Formula & Symmetry & System & Theory & Remark & Result & experiment \\
\hline
K2Co2(SO4)3 & P212121, orthorhombic & - & r2SCAN+U & - & computed min. direct gap 3.55 eV & - \\
SnSi3 & Cm, monoclinic & - & SevenNet-0 (machine-learned potential) & - & mean atomic volume 23.4 Å3/atom & - \\
GaAlSTeSe & P1 & -1% biaxial strain in the (100) plane & PBEsol & - & directionally averaged hole effective mass (harmonic mean) 0.487 m₀; median optical transition energy 4.771 eV; total energy per atom referenced to zero strain 1.437 meV/atom; mean in-plane stress σ∥ (positive = tensile) -0.770 GPa & - \\
Sr6MgRu2O12 & C2/m, monoclinic & - & HSE06 & - & ion-clamped dielectric constant 4.65; refractive index 2.16; refractive index anisotropy (Δn) 0.112; optical reflectivity at photon energies below Eg 0.134; high-frequency polarizability α∞ 37.8 Å³ per formula unit & - \\
Cu2AgAu2Al2 & C2/m, monoclinic & - & r²SCAN & - & Cu–Al nearest-neighbor distance 2.51 Å; Au–Al nearest-neighbor distance 2.65 Å; Ag–Al nearest-neighbor distance 2.79 Å & - \\
LaYCu2Se4 & P-3m1 & - & r2SCANh & - & computed direct band gap 2.992 eV & - \\
Tl5AcS4 & C2/m, monoclinic & - & r2SCAN+rVV10 & - & Vzz at the Ac nucleus 9.22 ×10²¹ V/m²; asymmetry parameter η of the Ac EFG tensor 0.38 & - \\
Fr5AgO2Te & P4/mmm & - & r2SCAN+rVV10 & - & Vzz at the Ag nucleus -27.4 ×10²¹ V/m²; asymmetry parameter η of the Ag EFG tensor 0.00; Vzz at the O nucleus 8.94 ×10²¹ V/m²; asymmetry parameter η of the O EFG tensor 0.00; magnitude of the O quadrupole coupling constant 5.53 MHz; maximum oxygen nuclear quadrupole resonance (NQR) frequency 1.66 MHz & - \\
Cd5BeS5Te & P3m1, trigonal & - & MACE-MPA-0 (machine-learned potential) & - & mean atomic volume 25.8 Å3/atom & - \\
TlCu2SnBr8 & P-1, triclinic & - & HSE06 & - & computed band gap 0.92 eV & - \\
YGa5 & Cmmm, orthorhombic & - & r²SCAN & - & 4d-projected local density of states at the Fermi level per eV per yttrium atom 0.48; 4s-projected local density of states at the Fermi level per eV per gallium atom 0.081; 4p-projected local density of states at the Fermi level per eV per gallium atom 0.27 & - \\
β-Sn & I41/amd & +2% biaxial strain in the (110) plane & r²SCAN & without LO-TO splitting & highest-frequency Γ mode without LO–TO splitting 121 1/cm & unstrained Sn (β-Sn, I41/amd): highest zone-centre phonon 132.5 cm⁻¹ (Γ5 mode, neutron scattering) \\